Simulation summary

hexagonal potassium peroxide (P6$_3$/mmc)
functional: LDA
remark: doubtful
hole mass (harmonic mean over directions): 2.518 m_e

Y2HfP3 (I4/mmm)
functional: r2SCAN
nearest neighbours (Hf–P): 2.64 Å
nearest neighbours (Y–P): 2.75 Å

FeSi4As4 (P1), Ge on As's site, site 1a at 0.33 0.23 0.77
functional: r2SCAN with HSE06 band edges
remark: further charges may be stable
emission width at 300 K (electron capture at charge 0): 0.19 eV

orthorhombic ZrV$_3$C (Pnma)
functional: r2SCAN
nearest neighbours (V–C): 2.18 Å
nearest neighbours (Zr–C): 2.48 Å

orthorhombic BaTm$_2$ZnO$_5$ (Pnma)
functional: r2SCAN
rms displacement along one axis at 0 K (Ba): 0.036 Å
rms displacement along one axis at 0 K (Tm): 0.029 Å
rms displacement along one axis at 0 K (Zn): 0.039 Å
rms displacement along one axis at 0 K (O): 0.057 Å

rhombohedral SrZrN$_2$ (R$\bar{3}$m), n-type conduction
functional: HSE06 + SOC
Seebeck coefficient at 600 K (doping 1e+18 per cm³): -556 μV/K
Seebeck coefficient at 600 K (doping 1e+19 per cm³): -358 μV/K
Seebeck coefficient at 600 K (doping 1e+20 per cm³): -173 μV/K
Seebeck coefficient at 600 K (doping 1e+21 per cm³): -51 μV/K

tetragonal Ta$_2$Nb$_2$Mn (I4/mmm)
functional: r2SCAN
resistivity times mean free path along worst axis: 12.9 ×10⁻¹⁶ Ω m²

rhombohedral FeCo$_2$Ni$_2$ (R3m), ε$_{biax}$ = +1.5% in the (0001) plane, all other strains zero
functional: HSEsol
remark: doubtful: the cells may be in different spin or electronic states, so their differences needn't come from the stated change
net moment: 1.71 μB/atom

GaP$_{1-x}$N$_x$ (x = 0.033) (P6$_3$mc), random solid solution
functional: r2SCAN
energy of formation: -0.50 eV/atom

Y3Li4Ge4 (Immm)
functional: PBEsol
volume: 18.3 Å³/atom

hexagonal MgAu$_5$ (P$\bar{6}$2m)
functional: PBEsol
lowest optical phonon at the zone centre (negative if imaginary): 54.87 cm⁻¹

tetragonal Sr$_2$Pt$_2$Pd$_2$P$_3$ (I$\bar{4}$m2), (100) surface, d$_{slab}$ = 8.3 Å
functional: LDA
density of states within about 0.2 eV of the Fermi level: 0.455 states/eV per atom

Al$_x$Ga$_{1-x}$N (x = 0.0625)/Al$_x$Ga$_{1-x}$N (x = 0.5), (0001) orientation, at the in-plane lattice constant of ZnO
functional: HSE06 + SOC
electron barrier from the first layer into the second: 0.484 eV
computed first layer's gap: 3.141 eV
computed second layer's gap: 3.862 eV

C10H12Cl2N2 (P21/c)
functional: HSE06
computed least direct gap: 3.63 eV
computed band gap with spin-orbit coupling: 3.62 eV

tetragonal Cs$_2$CuAuCl$_2$Br$_4$ (I4/mmm)
functional: r2SCAN+D3(BJ)+SOC
hole mass (harmonic mean over directions): 0.284 m_e

orthorhombic CsCu$_2$Br$_2$Cl (Cmcm)
functional: r2SCAN+rVV10
field gradient Vzz (Cl): -3.64 ×10²¹ V/m²
field gradient's asymmetry (Cl): 0.40
quadrupole coupling size (Cl): 7.19 MHz
highest NQR line (Cl): 3.69 MHz

KZn4(PO4)3 (Pccn)
functional: r2SCAN
energy above hull: 0.0 meV/atom
cohesive energy: 4.76 eV/atom
density: 3.58 g/cm³

tetragonal YPd$_5$S (P4/mmm)
functional: r2SCAN
elastic constant (C11): 175 GPa
elastic constant (C12): 133 GPa
elastic constant (C13): 110 GPa
elastic constant (C33): 201 GPa
elastic constant (C44): 37.8 GPa
elastic constant (C66): 67.0 GPa

orthorhombic Pb$_3$CrO$_6$ (Cmc2$_1$)
functional: r2SCAN+U
bulk modulus: 46 GPa

orthorhombic silver aluminum selenide (P2$_1$2$_1$2$_1$)
functional: r2SCAN+rVV10
density: 4.98 g/cm³
energy above competing phases: 14 meV/atom
cohesive energy: 3.78 eV/atom
measured: AgAlSe2 (chalcopyrite, I-42d): density 5.07 g/cm³ (X-ray)

Mn4Nb8O7 (Cmmm)
functional: r2SCAN
shear modulus: 116 GPa
Young's modulus: 289 GPa

BaLaNb2O3N3 (P1)
functional: MPB, on r2SCAN with the gap of HSE06
least pitch of two waveguides at 633 nm: 586 nm

trigonal NbW$_3$S$_7$Se (P3m1)
functional: r2SCAN+D3(BJ)
energy of formation: -0.99 eV/atom

rhombohedral LuAuSTe (R$\bar{3}$m)
functional: r2SCAN+D3(BJ)
volume: 25.7 Å³/atom

cubic copper(I) hexafluoroantimonate (Fm$\bar{3}$m)
functional: r2SCAN
bulk modulus: 61 GPa

Pd4CuSb (C2/m), 121Sb Mössbauer spectrum
functional: r2SCAN
isomer shift against InSb (Sb): 1.40 mm/s
quadrupole coupling (Sb): -2.20 mm/s
field gradient Vzz (Sb): 5.03 ×10²¹ V/m²
field gradient's asymmetry (Sb): 0.13

monoclinic BiSnBS$_4$ (P2$_1$), lead at the bismuth position
functional: HSE06
transition level above valence band (+1/-1): 0.35 eV
transition level below conduction band (+1/-1): 1.70 eV

orthorhombic NaYb(CO$_3$)$_2$ (Pmc2$_1$)
functional: r2SCAN
nearest neighbours (C–O): 1.27 Å
nearest neighbours (Na–O): 2.23 Å
nearest neighbours (Yb–O): 2.30 Å

monoclinic CuSbAsO$_6$ (C2/c)
functional: HSE06
computed least direct gap: 3.69 eV
computed band gap with spin-orbit coupling: 3.59 eV

LaZnIn (P63mc)
functional: OFR2
density of states within about 0.2 eV of the Fermi level: 0.151 states/eV per atom

hexagonal BaBe$_3$O$_4$ (P6$_3$22)
functional: r2SCAN
density: 4.39 g/cm³
cohesive energy: 6.04 eV/atom

NaMnBr4 (C2/c)
functional: r2SCAN+U+rVV10 shifted to the HSE06 gap
refractive index at 589 nm (at 19° from b): 1.88
refractive index at 589 nm (at 54° from c): 2.25
refractive index at 589 nm (at 21° from a): 2.76